Simulation summary

With r2SCAN+rVV10, we obtain for C6H12CuN2O8 (Fdd2, no. 43) an E above hull of 82 meV per atom, an E_coh per atom of 4.59 eV per atom and a ρ_calc of 2.04 g/cm3.